Calculated properties

We ran DFT-r2SCAN on Cr2MnN [No. 20] and found that its mass per unit volume is 6.14 g cm⁻³, its energy relative to the most stable decomposition products is 137 meV atom⁻¹, its cohesion energy is 4.04 eV per atom and its D(E_F) is 0.65 per eV per atom. When KV2O5 [No. 67] is calculated with r2SCAN+U, the mass per unit volume is 2.77 g cm⁻³. We ran DFT-r2SCAN on RbBa2Nb3O10 [P4/mmm] and found that its mass per unit volume is 5.39 g cm⁻³, its energy relative to the most stable decomposition products is 0 meV atom⁻¹ and its cohesion energy is 6.33 eV per atom. We ran DFT-r2SCAN on LiMnB4 [No. 191] and found that its mass per unit volume is 3.46 g cm⁻³, its energy relative to the most stable decomposition products is 100 meV atom⁻¹, its cohesion energy is 5.17 eV per atom and its D(E_F) is 0.23 per eV per atom. When Eu2Pd4PtAu [No. 123] is calculated with DFT-r2SCAN, the mass per unit volume is 12.78 g cm⁻³, the energy relative to the most stable decomposition products is 80 meV atom⁻¹, the cohesion energy is 4.36 eV per atom and the D(E_F) is 1.59 per eV per atom. Experimentally, MgSO4 (orthorhombic) has a density of 2.908 g/cm³ (calculated crystallographic density). Experimentally, MgSO4 (phase not stated) has a cohesive energy of 4.668 eV per atom (from formation enthalpy). We ran DFT-r2SCAN on magnesium sulfate [No. 82] and found that its mass per unit volume is 1.95 g cm⁻³, its energy relative to the most stable decomposition products is 63 meV atom⁻¹ and its cohesion energy is 4.73 eV per atom. When Tm2YbCO2 [No. 164] is calculated with DFT-r2SCAN, the mass per unit volume is 10.86 g cm⁻³, the energy relative to the most stable decomposition products is 4 meV atom⁻¹ and the D(E_F) is 0.46 per eV per atom. We ran DFT-PBE on perovskite calcium ruthenium trioxide and found that its mass per unit volume is 5.41 g cm⁻³, its energy relative to the most stable decomposition products is -11 meV atom⁻¹, its cohesion energy is 5.43 eV per atom and its D(E_F) is 0.49 per eV per atom. We ran DFT-r2SCAN on AgPt3O4 [No. 223] and found that its mass per unit volume is 13.17 g cm⁻³, its cohesion energy is 4.36 eV per atom and its D(E_F) is 0.216 per eV per atom. We ran DFT-PBE on Ti2CSe [No. 194] and found that its mass per unit volume is 5.75 g cm⁻³, its energy relative to the most stable decomposition products is -82 meV atom⁻¹, its cohesion energy is 6.34 eV per atom and its D(E_F) is 0.28 per eV per atom. We ran DFT-r2SCAN on K2GeCl4F2 [C2/m] and found that its mass per unit volume is 2.63 g cm⁻³, its energy relative to the most stable decomposition products is 25 meV atom⁻¹ and its cohesion energy is 3.44 eV per atom. We ran DFT-r2SCAN on LaRhIn5 [No. 123] and found that its mass per unit volume is 8.01 g cm⁻³, its energy relative to the most stable decomposition products is -28 meV atom⁻¹, its cohesion energy is 3.63 eV per atom and its D(E_F) is 0.33 per eV per atom.